DFT results

Q: What does r2SCAN+D3(BJ)-ATM give for francium scandium oxide (FrScO2) (space group P6_3/mmc)?
A: The unit cell volume is 134.8 Å³ and the number of formula units Z is 2.

Task: estimate the r²SCAN result for lead tin oxide (Pb3SnO) (space group Pm-3m).
Answer: unit cell volume (Z = 1) 128.6 Å³

Q: What does HSE06 give for francium hafnium telluride (Fr4HfTe4) (space group Fmm2)?
A: The unit cell volume is 1951 Å³, the number of formula units Z is 4 and the volume per atom is 54.20 Å³.

Task: estimate the PET-OMat-S (machine-learned potential) result for iron aluminum fluoride (FeAlF5) (space group Immm).
Answer: unit cell volume (14 atoms) 172.6 Å³

Task: estimate the r²SCAN result for barium scandium oxide (Ba3Sc4O9) (space group R-3m).
Answer: unit cell volume (hexagonal axes) 691.2 Å³ and number of formula units Z 3

Q: What does r²SCAN give for lutetium nickel carbide (LuNiC2) (space group P4/nmm)?
A: The unit cell volume is 86.89 Å³ and the number of formula units Z is 2.

Task: estimate the PET-OMat-S (machine-learned potential) result for intermetallic RuNi2Pb (space group Fm-3m).
Answer: unit cell volume (Z = 4) 232.9 Å³

Task: estimate the GGA-PBEsol result for magnesium cadmium zinc sulfide (MgCdZn2S4) (space group Pm).
Answer: unit cell volume 170.9 Å³ and number of formula units Z 1

Q: What does r²SCAN give for tungsten rhodium boride (WRhB) (space group Cmcm)?
A: The unit cell volume (12 atoms) is 138.8 Å³.

Q: What does PET-OMat-S (machine-learned potential) give for YZr3 (space group P-6m2)?
A: The unit cell volume is 100.8 Å³ and the number of formula units Z is 1.

Task: estimate the GGA-PBE result for Pb2SSe (space group R-3m).
Answer: unit cell volume (hexagonal axes) 341.8 Å³, number of atoms in the cell 12 and volume per atom 28.48 Å³

Q: What does PET-OMAD-S (machine-learned potential) give for intermetallic MoCu3 (space group Pmm2)?
A: The unit cell volume is 50.07 Å³ and the number of atoms in the cell is 4.

Q: What does vdW-DF3-opt2 give for B2 calcium telluride?
A: The unit cell volume is 58.64 Å³ and the number of atoms in the cell is 2.

Task: estimate the GGA-PBEsol result for cubic strontium titanate.
Answer: unit cell volume (5 atoms) 58.90 Å³ and volume per atom 11.78 Å³

Task: estimate the LDA result for intermetallic NiCu2 (space group Immm).
Answer: unit cell volume 63.53 Å³ and number of atoms in the cell 6

Q: What does r2SCAN+rVV10 give for intermetallic ZrMg5 (space group P2/m)?
A: The unit cell volume is 131.8 Å³ and the number of formula units Z is 1.